formula & space group & method & remark & result \\
\hline
NaBi$_3$O$_4$Br$_2$ & Cmcm, No. 63 & r²SCAN & - & volume 19.7 Å³ per atom \\
monoclinic BaBiO$_3$ (111)/rhombohedral B$_6$As (10$\bar{1}$1) heterointerface & - & r²SCAN+rVV10 with HSE06 band edges & - & valence offset (film less substrate) 0.32 eV; conduction offset (film less substrate) -2.48 eV \\
NbIrSi & Pnma, No. 62 & r²SCAN + SOC & The undoped crystal's own electrons and holes change the coefficient by 10 μV/K or more up to 10²¹ per cm³ at 300 K, up to 10²¹ at 600 K and up to 10²¹ at 900 K, and the second set's often at heavier doping and lower temperature too. Those values, of which some even have their sign reversed, hang on the overlap, and on giving electrons and holes the same relaxation time. HSE06 gives these bands no gap & undoped Seebeck coefficient (c, 300 K) 11 μV/K; undoped Seebeck coefficient (c, 600 K) 14 μV/K; undoped Seebeck coefficient (c, 900 K) 10 μV/K \\
Au$_2$Al$_2$Sn & P6$_3$/mmc, No. 194 & r²SCAN & - & resistivity times mean free path along worst axis 39.2 ×10⁻¹⁶ Ω m² \\
CsK2LaV2O8 & P21/m & r²SCAN & - & calculated least direct gap 4.16 eV \\
MgPaI$_6$ & C2/m, No. 12 & r²SCAN+rVV10 shifted to the HSE06 gap & - & onset of direct absorption at 1 per μm 4.14 eV; calculated onset above band gap 1.20 eV; onset of direct absorption at 10 per μm 4.41 eV; direct absorption at 589 nm 0.00 per μm; efficiency of an ideal solar cell 0.5 μm thick by direct absorption 0.8 % \\
LiSiON & Pca2$_1$, No. 29 & r²SCAN & - & net moment 0.00 μB per atom \\
rutile-type vanadium difluoride & - & r²SCAN+U & - & largest spin moment within a sphere 2.28 μB; best other order less best altermagnet -4.4 meV per magnetic atom \\